WMn8Ni9Al18 (#12) was studied in r2SCAN, where its volume equals 13 A^3/atom.

NbCr3Ga2C2 (#156) was studied in r2SCAN, where its unscreened intraband plasma energy equals 2.53 eV, its smallest eigenvalue of the unscreened plasma frequency tensor equals 0.96 eV, its lowest bulk plasmon energy equals 19.14 eV, its absorptance averaged over the solar spectrum in the opaque limit equals 46 %, its T_vis of a 10 nm film equals 21 % and its width of the hyperbolic region equals 0.00 eV.

Within r2SCAN, SrIrGeSi2 (I4mm) is found to have an unscreened intraband plasma energy of 4.12 eV, a smallest eigenvalue of the unscreened plasma frequency tensor of 3.90 eV, a lowest bulk plasmon energy of 16.16 eV, a quasi-static Q_LSPR (−ε1/ε2) at 633 nm of 0.63, an absorptance averaged over the solar spectrum in the opaque limit of 40 % and a T_vis of a 10 nm film of 35 %.

Ba2S3 (#109) was studied in r2SCAN, where its G equals 16 GPa and its Young modulus equals 41 GPa.

Within r²SCAN+rVV10, La5GaTe8 (I-4) is found to have a volume of 32 A^3/atom.

S-doped Ti5Si3(0001)/Si(111) interface (S on Si site) (1.95 x 10^14 cm^-2) was studied in HSE06 (remark: another sort of site lies lower; a lone dopant may differ; an idealized interface; the same calculation in r2SCAN failed its lab check), where its electron SBH equals 0.61 eV and its hole barrier height equals 0.55 eV.

a (0001)-oriented YCo3Ni2 surface (#191) was studied in r2SCAN, where its surface formation energy equals 2.2 J/m2.

Within r2SCAN, MnRuSi2 (#123) is found to have an ε2 at 0.5 eV excluding the intraband (Drude) term of 9.3, an ε2 at 0.75 eV excluding the intraband (Drude) term of 8.7, an ε2 at 1 eV excluding the intraband (Drude) term of 13, an ε2 at 1.25 eV excluding the intraband (Drude) term of 7.7, an ε2 at 1.5 eV excluding the intraband (Drude) term of 6.7 and an ε2 at 2 eV excluding the intraband (Drude) term of 9.4.

Ca8SnGe2 (#12) was studied in r2SCAN, where its average net Bader charge per Ca atom equals 1.09 e, its average net Bader charge per Sn atom equals -3.07 e and its average net Bader charge per Ge atom equals -2.84 e.

Within HSE06, a film of ZnSnAs2(110) on InAs(110) (remark: not checked against measurements) is found to have a VBO (ZnSnAs2 − InAs) of 0.07 eV and a CBO (ZnSnAs2 − InAs) of 0.44 eV.

Na3Co2NiGeAs2 (#59) (spin-unpolarized) was studied in r2SCAN, where its formation energy equals -0.3 eV atom⁻¹.

Within r²SCAN+U, NiSbBO5 (C2/c) is found to have a shortest B–O bond length of 1.48 Å, a shortest Ni–O bond length of 1.96 Å and a shortest Sb–O bond length of 1.96 Å.

Mg8Ag (#139) was studied in r2SCAN, where its CIELAB lightness L* equals 96, its color coordinate a* equals 0.00, its b* (CIELAB color) equals 0.00 and its chroma C* equals 0.00.

Sc2Ti2O7 (#12) (at T = 600 K) was studied in r2SCAN, where its 50% quantile of the κL-weighted phonon frequency distribution equals 76 1/cm and its 90% quantile of the κL-weighted phonon frequency distribution equals 376 1/cm.

Within HSE06, CeSiO4 (I41/amd) is found to have a calculated band gap of 3.3 eV.

Within r²SCAN+rVV10, KAuS (#62) is found to have a calculated band gap of 2.3 eV.